Simulation summary

At the r2SCAN+D3(BJ) level, MgZnGa in P-6m2 shows a unit-cell volume (3 atoms) of 50.73 Å³.
According to optB88-vdW, tetragonal Co2 Rh1 Sn1 in P4/mmm has a unit cell volume (Z = 1) of 55.93 Å³ and a volume per atom of 13.98 Å³.
At the DFT-r2SCAN level, tetragonal Al2 Rh5 Sn1 Y2 in P4/mbm shows a conventional cell volume of 339.8 Å³, a number of formula units Z of 2 and a volume per atom of 16.99 Å³.
At the MACE-MPA-0 (machine-learned potential) level, CaMg5ZnCu in C2 shows a conventional cell volume of 362.2 Å³, a number of formula units Z of 2 and a volume per atom of 22.64 Å³.
According to DFT-r2SCAN, PbGeO4 in Cmmm has a volume of the unit cell (Z = 2) of 138.8 Å³.
At the DFT-r2SCAN level, trigonal Au1 Co1 Cu1 Sn1 in P3m1 shows a cell volume V (Z = 1) of 67.77 Å³ and a volume per atom of 16.94 Å³.
At the DFT-r2SCAN level, orthorhombic Sc1 V5 in Cmmm shows a unit cell volume of 177.0 Å³ and a number of formula units Z of 2.
At the DFT-r2SCAN level, rhombohedral In1 Mg1 Na1 O12 S3 in R3c shows a unit cell volume (hexagonal axes) of 1455 Å³, a number of formula units Z of 6 and a volume per atom of 13.47 Å³.
At the rigid-ion Morse (force field) level, tetragonal Mg3 O4 Zn1 in P4/mmm shows a cell volume V of 75.28 Å³ and a number of formula units Z of 1.
At the r2SCAN+D3 level, β-ZrI₂ shows a unit cell volume of 386.5 Å³, a number of formula units Z of 4 and a volume per atom of 32.21 Å³.
At the r2SCAN+rVV10 level, monoclinic Ge1 Pb1 S8 Sn6 in Cm shows a volume of the unit cell of 778.2 Å³ and a number of formula units Z of 2.
According to r2SCANh, AgPS in Pnma has a cell volume of 249.1 Å³, a number of atoms in the cell of 12 and a volume per atom of 20.76 Å³.
At the DFT-PBE level, monoclinic ordered NiGe₀.₁₂₅Si₀.₈₇₅ in Pm shows a conventional cell volume (16 atoms) of 198.5 Å³.
According to DFT-r2SCAN, orthorhombic Cu2 Te3 in Pmma has a unit cell volume of 250.7 Å³ and a number of atoms in the cell of 10.
At the DFT-PBEsol level, tetragonal Cd2 Mg1 Se5 Zn2 in I4̄m2 shows a unit cell volume of 506.7 Å³, a number of formula units Z of 2 and a volume per atom of 25.34 Å³.
According to r2SCAN+rVV10, LiSbF4 in I41/a has a conventional cell volume (24 atoms) of 293.8 Å³ and a volume per atom of 12.24 Å³.
At the MACE-MPA-0 (machine-learned potential) level, tetragonal In3 Rh1 in P4₂/mnm shows a volume of the conventional unit cell of 366.6 Å³, a number of atoms in the cell of 16 and a volume per atom of 22.91 Å³.
According to DFT-PBEsol, rhombohedral Hg3 S2 Se1 in R3m has a conventional cell volume (hexagonal axes, 36 atoms) of 953.5 Å³.
At the DFT-PBEsol level, GaNbO4 in Pnc2 shows a cell volume of 127.4 Å³, a number of atoms in the cell of 12 and a volume per atom of 10.61 Å³.
According to DFT-PBEsol, orthorhombic Au2 La1 Ni1 in Cmcm has a volume of the unit cell of 305.2 Å³ and a number of atoms in the cell of 16.
According to MACE-MPA-0 (machine-learned potential), tetragonal Fe5 Ge2 Si1 in I4/mmm has a unit cell volume (Z = 2) of 184.6 Å³.
At the r2SCAN+rVV10 level, monoclinic H2 Lu1 N1 O5 in P2₁ shows a unit-cell volume of 166.1 Å³ and a number of formula units Z of 2.
According to DFT (LDA), Na2LiMoO3F3 in R3 has a volume of the conventional unit cell (hexagonal axes) of 343.6 Å³, a number of formula units Z of 3 and a volume per atom of 11.45 Å³.
According to DFT-r2SCAN, orthorhombic F2 I1 K1 O2 in Pca2₁ has a unit cell volume (Z = 4) of 419.3 Å³.
At the PET-MAD-S 1.6 (machine-learned potential) level, trigonal Al3 Ga1 N4 in P3m1 shows a unit cell volume of 170.5 Å³ and a number of formula units Z of 2.
At the PET-OMat-S (machine-learned potential) level, tetragonal Cr4 Ga1 in I4/m shows a cell volume V of 120.5 Å³ and a number of atoms in the cell of 10.
At the DFT (LDA) level, trigonal Al2 As2 In1 Sb1 in P3m1 shows a unit cell volume of 154.5 Å³ and a number of formula units Z of 1.
At the DFT-HSE06 level, α-Ga₂O₃ shows a unit cell volume (hexagonal axes, 30 atoms) of 288.9 Å³.
At the DFT-HSE06 level, monoclinic Cs1 Na1 S2 Zn1 in C2/c shows a volume of the unit cell of 534.3 Å³, a number of atoms in the cell of 20 and a volume per atom of 26.72 Å³.
At the r2SCAN+SOC level, cubic Cs2 F6 Ir1 K1 in Fm3̄m shows a cell volume V of 755.8 Å³ and a number of formula units Z of 4.
According to r2SCAN+U, triclinic Co3 Fe8 O16 Zn1 in P1 has a volume of the unit cell of 297.6 Å³, a number of atoms in the cell of 28 and a volume per atom of 10.63 Å³.
At the SCAN level, KB3O5 in P21/c shows a cell volume (108 atoms) of 1282 Å³.